DFT results

Calculations on HfZr2Pd in P4mm with DFT (r2SCAN) yield a net moment of 0.00 μB/formula unit.

Calculations on Nb10Ge7 in P-31m with DFT (r2SCAN) yield a net moment of 0.00 μB/formula unit.

With DFT (PBE), we obtain for La3RuI3 in P21/m a net moment of 0.00 μB/formula unit.

Calculations on Li3IrO3 in P42/mnm with DFT (r2SCAN) yield a net moment of 0.00 μB/formula unit.